DFT results

formula	symmetry	functional	result
La2MgPt2Al3	Cm	r2SCAN	states at Fermi level with spin-orbit coupling 0.74 per eV per atom; cohesive energy with spin-orbit coupling 4.73 eV/atom
Zr3PtO	Cmcm	r2SCAN	states at Fermi level with spin-orbit coupling 0.53 per eV per atom; cohesive energy with spin-orbit coupling 6.64 eV/atom
TiAu2Zn6	C2/m	r2SCAN	states at Fermi level with spin-orbit coupling 0.31 per eV per atom
Li2La3Pb4	C2/m	r2SCAN	states at Fermi level with spin-orbit coupling 0.46 per eV per atom
ScRhAuZn	F-43m	r2SCAN	states at Fermi level with spin-orbit coupling 0.57 per eV per atom
ScMg3Ir8	P3m1	r2SCAN	states at Fermi level with spin-orbit coupling 0.67 per eV per atom; cohesive energy with spin-orbit coupling 5.50 eV/atom
Ho2Au2In	P4/mbm	r2SCAN	states at Fermi level with spin-orbit coupling 0.61 per eV per atom
PtCuGa4	P4/mmm	r2SCAN	states at Fermi level with spin-orbit coupling 0.33 per eV per atom
MgPdPt14	P4/mmm	r2SCAN	states at Fermi level with spin-orbit coupling 1.29 per eV per atom
W5Mo4Cr	P4/mmm	r2SCAN	states at Fermi level with spin-orbit coupling 0.49 per eV per atom
Tl2Cu3Br8	C2/m	r2SCAN+rVV10	states at Fermi level with spin-orbit coupling 0.41 per eV per atom
YAu2Cd	Fm-3m	r2SCAN	states at Fermi level with spin-orbit coupling 0.46 per eV per atom
Sr2GaSnBi	Pmmn	r2SCAN+rVV10	states at Fermi level with spin-orbit coupling 0.25 per eV per atom
NiRh4AuGa2	P4/mmm	r2SCAN	states at Fermi level with spin-orbit coupling 0.65 per eV per atom
Ti8CoSb2	C2/m	r2SCAN	states at Fermi level with spin-orbit coupling 0.64 per eV per atom
K3Li2HgF8	P-3m1	r2SCAN	states at Fermi level with spin-orbit coupling 0.60 per eV per atom
MgAuGa	P-62m	r2SCAN	states at Fermi level with spin-orbit coupling 0.26 per eV per atom
YZrPt6	P4/mmm	r2SCAN	states at Fermi level with spin-orbit coupling 0.43 per eV per atom; cohesive energy with spin-orbit coupling 6.14 eV/atom
Sc5Ni2Pt	I4/mcm	r2SCAN	states at Fermi level with spin-orbit coupling 1.13 per eV per atom; cohesive energy with spin-orbit coupling 4.91 eV/atom
La5Ge2Bi2	Cmce	r2SCAN+rVV10	states at Fermi level with spin-orbit coupling 0.72 per eV per atom
V6Au2CN	P4/mmm	r2SCAN	states at Fermi level with spin-orbit coupling 0.42 per eV per atom
Sc3Te4	C2/m	r2SCAN+rVV10	states at Fermi level with spin-orbit coupling 0.33 per eV per atom
Ba2Sn6Bi	P-3m1	r2SCAN	states at Fermi level with spin-orbit coupling 0.49 per eV per atom
ScHfCuZn	P4mm	r2SCAN	states at Fermi level with spin-orbit coupling 0.85 per eV per atom; cohesive energy with spin-orbit coupling 4.08 eV/atom
RhPb	P6/mmm	r2SCAN	states at Fermi level with spin-orbit coupling 0.36 per eV per atom
YMgPt	Pnma	r2SCAN	states at Fermi level with spin-orbit coupling 0.50 per eV per atom; cohesive energy with spin-orbit coupling 4.65 eV/atom
La6NiIr3	P2_1/m	r2SCAN	states at Fermi level with spin-orbit coupling 0.67 per eV per atom; cohesive energy with spin-orbit coupling 5.26 eV/atom
Y3Ni2Au	P4/mmm	r2SCAN	states at Fermi level with spin-orbit coupling 0.66 per eV per atom
Ti12NbSn3	Pmmm	r2SCAN	states at Fermi level with spin-orbit coupling 0.98 per eV per atom
YAgAu4	P6/mmm	r2SCAN	states at Fermi level with spin-orbit coupling 0.38 per eV per atom
Au	I4/mmm	r2SCAN	states at Fermi level with spin-orbit coupling 0.29 per eV per atom
Cu2MnTeO6	R3	r2SCAN+U	states at Fermi level with spin-orbit coupling 0.13 per eV per atom